DFT results

r2SCAN+rVV10 with HSE06 band edges run on ordered ZnTe0.25Se0.75 (P-43m), interstitial Se finished: photoluminescence linewidth at 300 K for recombination of a valence-band hole with the defect in charge state -2 = 0.46 eV
r2SCAN+D3(BJ) run on SrO4Cl2 (Ccce), sheet, 2 layers finished: cleavage energy E_cl = 0.3 J/m2
r2SCAN+rVV10 run on Cmcm ZrSi(010) on P-3m1 CaCd2P2(0001) (remark: this method failed a lab check: work of separation) finished: ideal work of separation (W_sep) = 1.11 J/m2
r2SCAN run on Zr3SiC2 (P63/mmc) finished: Re ε_r at 633 nm wavelength = 1.5, ε″(633 nm) = 20
r2SCAN run on SrThBr6 (R-3) finished: lowest optical phonon frequency at Γ (imaginary shown as negative) = 36.84 1/cm, mean electronic dielectric constant ε_∞ = 3.155, polarization-averaged long-wavelength refractive index = 1.776, optical anisotropy Δn (n_e − n_o) = 0.007
r2SCAN run on LaCu3Zn2 (P6/mmm) finished: unscreened plasma frequency = 5.00 eV, root mean square (RMS) electron velocity on the Fermi surface = 5.46 ×10⁵ m/s, product of resistivity and mean free path = 11.3 ×10⁻¹⁶ Ω m², ω_p,min = 3.88 eV, maximum plasma frequency = 6.69 eV, resistivity scaling figure of merit ρλ for the best axis = 7.01 ×10⁻¹⁶ Ω m²
HSE06 run on InBiO2 (R-3m) finished: lowest optical phonon frequency at Γ (imaginary shown as negative) = 57.51 1/cm
r2SCAN run on Sc4CO3 (Pm-3m) finished: small-sphere absorption in water over the 400–700 nm range = 36 μm²/μm³, small-sphere absorption in water over the 700–1350 nm range = 13 μm²/μm³
HSE06 run on theta-aluminium oxide, pair made of the Al vacancy and the O vacancy finished: (-/2-) defect level above the top of the valence band = 5.30 eV, (-/2-) defect level below the bottom of the conduction band = 1.26 eV, (2-/3-) defect level above the top of the valence band = 5.62 eV, (2-/3-) defect level below the bottom of the conduction band = 0.95 eV
r2SCAN+rVV10 run on KAuUSe3 (Cmcm) finished: E above hull = 0.0 meV/atom, cohesive energy = 4.37 eV per atom, mass density = 7.35 g cm⁻³, energy of formation including the spin-orbit interaction = -1.219 eV per atom
r2SCAN+rVV10 run on cesium yttrium neptunium selenide (Cs4Y3NpSe8) (R-3m) finished: selenium 4p occupation number per atom = 4.9, Se 4p-band center vs. VBM (occupied states) = -2.68 eV
r2SCAN+rVV10 with HSE06 band edges run on ordered AlSb0.75As0.25 (P-43m), interstitial As, in the growth regime where the defect forms most readily (remark: further charges may be stable) finished: formation energy with the Fermi level at midgap = 3.23 eV
PBEsol run on HfTiCN (Pmma) finished: lowest optical phonon frequency at Γ (imaginary shown as negative) = 142.2 1/cm, electron-phonon interaction constant lambda = 0.869, electron mean free path λ (300 K) = 3.273 nm
r2SCAN+U run on tantalum vanadium oxide (TaV2O6) (P1) finished: electron effective mass at 5° from the a axis = 1.9 m_e, electron effective mass at 12° from the normal to the ac plane = 11 m_e, effective mass of electrons at an angle of 9° to the normal of the ab plane = 19 m_e
r2SCAN+U run on bismuth magnesium iron oxide (BiMg2FeO6) (R3) finished: magnetic moment per atom = 0.0 μB per atom
mTASK run on lanthanum yttrium scandium oxide (La2YScO6) (R3) finished: theoretical energy gap = 5.8 eV